Computed values

K2VSe2S (P-1) / r²SCAN+rVV10 / mean electron effective mass: 2.90 electron masses
monoclinic Ge3O8Zr (C2/m) / LDA / mean electron effective mass: 0.33 electron masses
triclinic AsLiO6Pu (P-1) / r²SCAN / mean electron effective mass: 19.00 electron masses
monoclinic LaNa2S4Sm (P2/m) / r²SCAN / mean electron effective mass: 0.65 electron masses
C10H4Br2N4S4 (P21/c) / r²SCAN+D3(BJ) / mean electron effective mass: 1.70 electron masses
monoclinic BiK3Te6Tm2 (C2/m) / r²SCAN+rVV10 / mean electron effective mass: 1.00 electron masses
Y4ScInN6 (Pm) / r²SCAN / mean electron effective mass: 0.30 electron masses
Fe2P2O7 (P21/c) / r²SCAN+U / mean electron effective mass: 20.00 electron masses
rhombohedral ordered CdSe0.2S0.8 (R3m) / r²SCAN+rVV10 / mean electron effective mass: 0.15 electron masses
rhombohedral BaK2O8W2 (R-3m) / optB86b-vdW / mean electron effective mass: 0.51 electron masses
monoclinic Al2BiInSe6 (C2/c) / r²SCAN+rVV10 / mean electron effective mass: 0.88 electron masses
NaLaTe2 (P-3m1) / MGGAC / mean electron effective mass: 0.84 electron masses
tetragonal CaNaP (P4/nmm) / rSCAN / mean electron effective mass: 0.27 electron masses
rhombohedral AgHg3O6Sb (R-3c) / r²SCAN / mean electron effective mass: 0.70 electron masses
K2MgB4N4H20 (I41/a) / r²SCAN / mean electron effective mass: 1.10 electron masses
tetragonal Ag4Te4Ti (I-42m) / PBEsol / mean electron effective mass: 0.98 electron masses